Calculated properties

CoGa4 [Im-3m] by DFT-PBE → unit cell volume 173.6 Å³, number of formula units Z 2
monoclinic Na4Ga3Ge3O12(OH) [Cc] by DFT-r2SCAN → unit cell volume 1440 Å³, number of atoms in the cell 96
orthorhombic germanium dioxide (GeO2) [Ama2] by DFT (LDA) → unit cell volume 365.0 Å³, number of formula units Z 8
monoclinic RhCuAl4 [C2/m] by DFT (LDA) → unit cell volume 164.5 Å³, number of atoms in the cell 12, volume per atom 13.71 Å³
orthorhombic Ti3MoPb2 [Cmmm] by DFT-HSE06 → unit cell volume (12 atoms) 219.6 Å³
NbNi2Cu [I4/mmm] by LAK → unit cell volume (8 atoms) 104.3 Å³
Ti3Pd4In2 [P-3m1] by MACE-MPA-0 (machine-learned potential) → unit cell volume (9 atoms) 150.8 Å³
hcp nickel [P63/mmc] by DFT-r2SCAN → unit cell volume (2 atoms) 21.10 Å³
LaNiGe [I41md] by DFT-r2SCAN → unit cell volume (12 atoms) 253.4 Å³
zincblende gallium arsenide by DFT-PBE → unit cell volume 192.0 Å³, number of atoms in the cell 8
cubic V12Mo2SiGe [Fm-3] by PET-OMAD-S (machine-learned potential) → unit cell volume 851.9 Å³, number of formula units Z 4
NaLiNb2O6 [R3] by MS2 → unit cell volume (hexagonal axes) 346.8 Å³, number of formula units Z 3
monoclinic Fr2NbSeI3Cl2 [Cm] by PET-MAD-S 1.6 (machine-learned potential) → unit cell volume 699.5 Å³, number of formula units Z 2
tetragonal HfIrIn5 [P4/mmm] by MS-B86bl → unit cell volume 152.0 Å³, number of atoms in the cell 7
Al3Ni2 [R-3m] by EAM (force field) → unit cell volume (hexagonal axes, 15 atoms) 194.1 Å³
Ta2Ir5RuSi4 [I4/mmm] by MACE-MPA-0 (machine-learned potential) → unit cell volume (Z = 2) 334.1 Å³
orthorhombic TaW3Ir4Pt4 [Amm2] by DFT-r2SCAN → unit cell volume 361.7 Å³, number of atoms in the cell 24
orthorhombic CdHg3STe3 [Amm2] by B3LYP → unit cell volume (16 atoms) 559.6 Å³, volume per atom 34.98 Å³
rhombohedral Co3PtSi4 [R3] by GFN1-xTB (tight binding) → unit cell volume (hexagonal axes, 24 atoms) 301.6 Å³, volume per atom 12.57 Å³
MgCdSe2 [Cm] by MACE-MPA-0 (machine-learned potential) → unit cell volume 457.8 Å³, number of atoms in the cell 16
cubic Ru2HfGe [Fm-3m] by DFT-PBE → unit cell volume 245.4 Å³, number of atoms in the cell 16
monoclinic Pb3CdSnTe5 [Cm] by DFT-HSE06 → unit cell volume 653.7 Å³, number of formula units Z 2
monoclinic Li4H2O2BrCl [Pm] by SevenNet-l3i5 (machine-learned potential) → unit cell volume (10 atoms) 128.9 Å³
CsLaCdS3 [Cmcm] by r2SCAN+rVV10 → unit cell volume 732.0 Å³, number of formula units Z 4